Calculated properties

LiScAu6 [Fm-3m] was studied in r2SCAN, where its volume of the conventional unit cell equals 554.9 Å³ and its number of atoms in the cell equals 32. TaTiC (tantalum titanium carbide) [P-3m1, #164] was studied in r2SCAN, where its cell volume (Z = 2) equals 80.90 Å³. intermetallic Fe₅Ir [Cmmm, #65] was studied in MACE-MPA-0 (machine-learned potential), where its volume of the unit cell equals 150.6 Å³ and its number of atoms in the cell equals 12. Ga₃AlAs₃Sb [R3m, #160] was studied in PET-OMat-S+D3(BJ) (machine-learned potential), where its cell volume (hexagonal axes) equals 584.3 Å³, its number of formula units Z equals 3 and its volume per atom equals 24.35 Å³. AgAu5Cu10 [Immm] was studied in r2SCAN, where its unit-cell volume equals 442.2 Å³, its number of atoms in the cell equals 32 and its volume per atom equals 13.82 Å³. ZnSe [I4/m] was studied in PBEsol, where its unit-cell volume equals 426.4 Å³ and its number of formula units Z equals 8. CsBa₂AgHg₂Te₂Se₂F₂ [Cm, #8] was studied in r2SCAN, where its volume of the conventional unit cell (48 atoms) equals 1423 Å³. Within r2SCAN, LiMg₁₁Zn₄Te₁₆ (lithium magnesium zinc telluride) [I-42m, #121] is found to have a unit cell volume of 2066 Å³ and a number of formula units Z of 2.